Calculated properties

Q: What does G0W0 from r2SCAN (with r2SCAN's spin-orbit coupling added) give for K4BaSi3O9 (Ama2)?
A: The theoretical minimum direct band gap (G0W0+SOC) is 7.47 eV and the theoretical difference between the direct and fundamental band gaps (G0W0+SOC) is 0.00 eV.

Task: estimate the DFT (PBEsol) result for Mo2Ni2Cu2AlIr (Pmmm) (2 + 2 superlattice).
Answer: atomic volume 13 Å3/atom

In the lab, Cu2O (Pn-3m) at ambient pressure shows a band gap of 2.1 eV (direct).
Task: estimate the GW (G0W0 from PBE) result for cuprite Cu2O (external pressure of 5 GPa).
Answer: theoretical minimum vertical band gap 1.068 eV

Q: What does DFT-LDA give for a sheet of GeSSe (P3m1) (thickness of 2 layers)?
A: The cleaving energy is 0.2 J/m^2.

Q: What does HSE06 hybrid DFT give for AgSiF5 (I-4)?
A: The theoretical Eg^dir is 5.08 eV.

Q: What does DFT (PBEsol) give for AlInO3 (R3m) (remark: without LO-TO splitting)?
A: The maximum zone-center phonon frequency (no LO-TO splitting) is 647 cm^-1.

Task: estimate the DFT (PBE) result for LuOs2Si2 (I4/mmm).
Answer: net magnetization 0.0 μ_B/atom

Q: What does DFT (PBE) give for huntite-type CeSc3B4O12?
A: The density is 3.74 g/cm³, the decomposition energy (negative if stable) is -9 meV per atom and the E_coh is 6.97 eV per atom.